Simulation summary

Heusler DyInPd2 / PBEsol+U / unit-cell volume (Z = 4): 304.7 Å³ / volume per atom: 19.04 Å³
LaSbSc (space group I4/mmm) / r²SCAN+rVV10 / unit-cell volume: 343.7 Å³ / number of atoms in the cell: 12
Cu3NaTe2 (space group R3m) / r²SCAN+rVV10 / unit-cell volume (hexagonal axes): 380.3 Å³ / number of atoms in the cell: 18 / volume per atom: 21.13 Å³
MoP2 (space group Cmc2_1) / r²SCAN-L / unit-cell volume: 179.2 Å³ / number of atoms in the cell: 12
Co3S4 (space group Fd-3m) / DFT (PBEsol) / unit-cell volume (Z = 8): 765.5 Å³
Hg3S4Zn (space group Amm2) / SevenNet-l3i5 (machine-learned potential) / unit-cell volume: 403.2 Å³ / number of formula units Z: 2
CGaRe2 (space group P6_3/mmc) / CHGNet 0.3.0 (machine-learned potential) / unit-cell volume: 101.5 Å³ / number of formula units Z: 2
Pd2Si2Zr (space group I4/mmm) / r2SCAN meta-GGA / unit-cell volume: 158.0 Å³ / number of atoms in the cell: 10
CdIn4SSb4 (space group R3m) / r²SCAN+rVV10 / unit-cell volume (hexagonal axes): 988.5 Å³ / number of formula units Z: 3
farringtonite Mg3(PO4)2 (space group P21/c) / vdW-DF-cx / unit-cell volume: 321.4 Å³ / number of atoms in the cell: 26 / volume per atom: 12.36 Å³
InPt3 (space group P6_3/mmc) / r²SCAN+SOC / unit-cell volume (8 atoms): 130.0 Å³ / volume per atom: 16.24 Å³
H2Hf2MgN8Ta4 (space group P-3m1) / r2SCAN meta-GGA / unit-cell volume (17 atoms): 174.8 Å³